| crystal | space group | case | functional | result | measured |
|---|---|---|---|---|---|
| mitrofanovite Pt$_{3}$Te$_{4}$ | - | - | r²SCAN+rVV10 | vibrational entropy at 50 K 37.1 J/(mol K); vibrational entropy at 100 K 108.5 J/(mol K); vibrational entropy at 200 K 212.1 J/(mol K); vibrational entropy at 298 K 278.6 J/(mol K); vibrational entropy at 600 K 398.3 J/(mol K); vibrational entropy at 1000 K 487.2 J/(mol K) | - |
| SrMoPO$_{2}$ | P4/mmm | - | PBEsol+DMFT | Sommerfeld coefficient γ 4.775 mJ/(mol K²) | - |
| ZnGeTeO$_{6}$ | P312 | - | r²SCAN, quasi-harmonic to first order, at constant pressure, with the electrons' part, if any | heat capacity at constant pressure at 300 K (r2SCAN) 162.9 J/(mol K) | - |
| RbPd$_{2}$F$_{5}$ | Imma | - | r2SCAN | heat capacity C$_{v}$ at 50 K 56.8 J/(mol K); heat capacity C$_{v}$ at 100 K 104.0 J/(mol K); heat capacity C$_{v}$ at 200 K 154.4 J/(mol K); heat capacity C$_{v}$ at 298 K 175.2 J/(mol K); heat capacity C$_{v}$ at 600 K 192.8 J/(mol K); heat capacity C$_{v}$ at 1000 K 196.8 J/(mol K) | - |
| pyroxene-type BiGaO$_{3}$ | - | - | a learned potential, harmonic, on a structure that the potential relaxed and DFT didn't | upper-to-lower edge frequency ratio of the lowest phonon band gap (machine-learning potential, 1 if no gap) 1.08; zero-point energy from a machine-learned potential 60.6 meV atom⁻¹; MLIP vibrational entropy S$_{vib}$ at 298 K 118.0 J/(mol K) | - |
| Sc5Au4Al | P4/mmm | - | r2SCAN | distance to the convex hull 27 meV atom⁻¹; cohesive energy 4.52 eV/atom; Fermi-level density of states 0.59 per eV per atom; bare Sommerfeld coefficient 13.9 mJ/(mol K²); crystal density 8.90 g cm⁻³; ΔE$_{f}$ with SOC -0.804 eV/atom | - |
| La$_{8}$FeNi$_{2}$ | C2/m | - | r2SCAN | distance to the convex hull 120 meV atom⁻¹; cohesive energy 4.13 eV/atom; Fermi-level density of states 0.97 per eV per atom; bare Sommerfeld coefficient 25.2 mJ/(mol K²); crystal density 6.10 g cm⁻³ | - |
| Na2CaIrO4 | P2/m | - | r2SCAN | distance to the convex hull 47 meV atom⁻¹; cohesive energy 4.64 eV/atom; Fermi-level density of states 0.21 per eV per atom; bare Sommerfeld coefficient 4.00 mJ/(mol K²); crystal density 5.93 g cm⁻³; ΔE$_{f}$ with SOC -1.818 eV/atom | - |
| Cr$_{2}$MnRu | Pmmm | - | r2SCAN | distance to the convex hull 56 meV atom⁻¹; cohesive energy 4.15 eV/atom; Fermi-level density of states 0.63 per eV per atom; bare Sommerfeld coefficient 5.88 mJ/(mol K²); crystal density 8.03 g cm⁻³ | - |
| SrPdZrTe$_{3}$ | P2$_{1}$/m | - | r²SCAN+rVV10 | distance to the convex hull 25 meV atom⁻¹; cohesive energy 4.56 eV/atom; Fermi-level density of states 0.10 per eV per atom; bare Sommerfeld coefficient 1.44 mJ/(mol K²); crystal density 6.67 g cm⁻³; ΔE$_{f}$ with SOC -1.235 eV/atom | - |
| Ca6Ag16N | Im-3m | - | r2SCAN | distance to the convex hull 0.0 meV atom⁻¹; cohesive energy 3.06 eV/atom; Fermi-level density of states 0.30 per eV per atom; bare Sommerfeld coefficient 16.3 mJ/(mol K²); crystal density 7.03 g cm⁻³ | - |
| Cu$_{3}$Si | I4/mmm | - | r2SCAN | heat capacity C$_{v}$ at 50 K 21.6 J/(mol K); heat capacity C$_{v}$ at 100 K 57.6 J/(mol K); heat capacity C$_{v}$ at 200 K 85.2 J/(mol K); heat capacity C$_{v}$ at 298 K 92.8 J/(mol K); heat capacity C$_{v}$ at 600 K 98.0 J/(mol K); heat capacity C$_{v}$ at 1000 K 99.2 J/(mol K) | - |
| HfGeS | P4/nmm | - | r2SCAN | distance to the convex hull 0.0 meV atom⁻¹; cohesive energy 5.58 eV/atom; Fermi-level density of states 0.13 per eV per atom; bare Sommerfeld coefficient 0.90 mJ/(mol K²); crystal density 9.02 g cm⁻³; ΔE$_{f}$ with SOC -1.180 eV/atom | density = 9.09 g/cm³ (tetragonal, X-ray density) |
| CsTe$_{2}$O$_{6}$ | Fd$\bar{3}$m | - | r2SCAN | distance to the convex hull 9 meV atom⁻¹; cohesive energy 3.75 eV/atom; Fermi-level density of states 0.03 per eV per atom; bare Sommerfeld coefficient 0.72 mJ/(mol K²); crystal density 5.64 g cm⁻³; ΔE$_{f}$ with SOC -1.264 eV/atom | - |
| PdAlSn | F$\bar{4}$3m | - | PET-OMAD-S (machine-learned potential) | average linear CTE at 300 K 13.30 ppm/°C; Grüneisen γ(300 K) 1.916; C$_{p}$ at 300 K 72.30 J/(mol K); standard entropy at 298.15 K 102.63 J/(mol K) | - |
| Ca$_{2}$NiCoSi$_{4}$O$_{12}$ | C2 | - | r²SCAN+U | vibrational entropy at 50 K 12 J/(mol K); vibrational entropy at 100 K 60 J/(mol K); vibrational entropy at 200 K 190 J/(mol K); vibrational entropy at 298 K 308 J/(mol K); vibrational entropy at 600 K 582 J/(mol K); vibrational entropy at 1000 K 816 J/(mol K) | - |
| CaSn$_{2}$Bi$_{2}$ | R$\bar{3}$m | - | r²SCAN+rVV10 | distance to the convex hull 56 meV atom⁻¹; cohesive energy 3.18 eV/atom; Fermi-level density of states 0.07 per eV per atom; bare Sommerfeld coefficient 0.80 mJ/(mol K²); crystal density 7.23 g cm⁻³; ΔE$_{f}$ with SOC -0.313 eV/atom | - |
| MgRuIrO6 | P-31c | - | r2SCAN | heat capacity C$_{v}$ at 50 K 13.5 J/(mol K); heat capacity C$_{v}$ at 100 K 49.5 J/(mol K); heat capacity C$_{v}$ at 200 K 123.3 J/(mol K); heat capacity C$_{v}$ at 298 K 165.6 J/(mol K); heat capacity C$_{v}$ at 600 K 207.0 J/(mol K); heat capacity C$_{v}$ at 1000 K 217.8 J/(mol K) | - |
| ordered TaW$_{0.5}$Mo$_{0.5}$N$_{2}$ | Pmm2 | - | PBEsol+DMFT | Sommerfeld coefficient γ 4.252 mJ/(mol K²) | - |
| Sr$_{2}$Pd$_{3}$Ge | R$\bar{3}$m | - | r2SCAN | distance to the convex hull 38 meV atom⁻¹; cohesive energy 3.99 eV/atom; Fermi-level density of states 0.43 per eV per atom; bare Sommerfeld coefficient 6.00 mJ/(mol K²); crystal density 7.71 g cm⁻³ | - |
| ordered Ba$_{0.5}$Ca$_{0.5}$Ag$_{2}$In | R$\bar{3}$m | - | r2SCAN | distance to the convex hull 77 meV atom⁻¹; cohesive energy 2.84 eV/atom; Fermi-level density of states 0.58 per eV per atom; bare Sommerfeld coefficient 5.44 mJ/(mol K²); crystal density 6.68 g cm⁻³ | - |
| VP$_{4}$ | C2/c | (100) biaxial strain, ε = +1% | PBEsol+DMFT | Sommerfeld coefficient γ 9.765 mJ/(mol K²) | - |
| Ni$_{2}$Te | P6$_{3}$/mmc | - | PBEsol+DMFT | Sommerfeld coefficient γ 8.598 mJ/(mol K²) | - |
| CrFe$_{2}$Rh | I4/mmm | - | PBEsol+DMFT | Sommerfeld coefficient γ 25.780 mJ/(mol K²) | - |
| BaSn3O4 | P-62c | - | r2SCAN | heat capacity C$_{v}$ at 50 K 53.6 J/(mol K); heat capacity C$_{v}$ at 100 K 100.8 J/(mol K); heat capacity C$_{v}$ at 200 K 148.8 J/(mol K); heat capacity C$_{v}$ at 298 K 170.4 J/(mol K); heat capacity C$_{v}$ at 600 K 191.2 J/(mol K); heat capacity C$_{v}$ at 1000 K 196.0 J/(mol K) | - |
| TiFe$_{2}$In | P4/mmm | - | PBEsol+DMFT | Sommerfeld coefficient γ 56.88 mJ/(mol K²) | - |
| Ni2PdS4 | Cmmm | at 12 GPa | PBEsol+DMFT | Sommerfeld coefficient γ 12.019 mJ/(mol K²) | - |
| anticotunnite Mg$_{2}$Si | - | - | r2SCAN | heat capacity C$_{v}$ at 50 K 12.6 J/(mol K); heat capacity C$_{v}$ at 100 K 38.1 J/(mol K); heat capacity C$_{v}$ at 200 K 61.2 J/(mol K); heat capacity C$_{v}$ at 298 K 68.1 J/(mol K); heat capacity C$_{v}$ at 600 K 73.2 J/(mol K); heat capacity C$_{v}$ at 1000 K 74.1 J/(mol K) | Mg2Si (C1 type, Fm-3m): heat capacity = 67.86 J/(mol K) (298 K) |
| La$_{3}$PtAu$_{3}$ | C2/m | - | r2SCAN | distance to the convex hull 27 meV atom⁻¹; cohesive energy 4.94 eV/atom; Fermi-level density of states 0.62 per eV per atom; bare Sommerfeld coefficient 10.22 mJ/(mol K²); crystal density 10.93 g cm⁻³; ΔE$_{f}$ with SOC -0.983 eV/atom | - |
| Hf$_{2}$MnCo$_{5}$B$_{2}$ | P4/mbm | - | r2SCAN | distance to the convex hull 0.0 meV atom⁻¹; cohesive energy 5.67 eV/atom; Fermi-level density of states 0.27 per eV per atom; bare Sommerfeld coefficient 6.4 mJ/(mol K²); crystal density 10.66 g cm⁻³; ΔE$_{f}$ with SOC -0.480 eV/atom | - |
| CdCr$_{2}$S$_{4}$ thiospinel | - | - | harmonic phonons (r²SCAN, with PBEsol+U's Born charges) | band-edge frequency ratio f$_{upper}$/f$_{lower}$ of the first phononic bandgap calculated with r2SCAN (1 if no gap exists) 1; zero-point energy (r2SCAN) 44.2 meV atom⁻¹; vibrational contribution to the entropy at 298 K using the r²SCAN functional 181.3 J/(mol K); harmonic heat capacity C$_{V}$ at 298 K (r2SCAN) 154.7 J/(mol K) | heat capacity = 38.07 cal/(mol K) (298.15 K) |
| ordered CaPd$_{2}$Ga$_{0.5}$Al$_{1.5}$ | P$\bar{4}$m2 | - | r2SCAN | distance to the convex hull 50 meV atom⁻¹; cohesive energy 4.21 eV/atom; Fermi-level density of states 0.43 per eV per atom; bare Sommerfeld coefficient 5.10 mJ/(mol K²); crystal density 5.77 g cm⁻³ | - |